Calculated properties

Q: What does r2SCAN give for Y4Ga3Si in Cm?
A: The volume of the conventional unit cell (Z = 2) is 373.5 Å³ and the volume per atom is 23.34 Å³.